Calculated properties

| Compound | Space group | Functional | Energy separation ΔE to the next valence band [eV] |
|---|---|---|---|
| HgInAlTe2Se2 | P1 | r2SCAN+rVV10 | 0.17 |
| LiV3O6(TeO3)2 | P-1 | DFT-r2SCAN | 0.03 |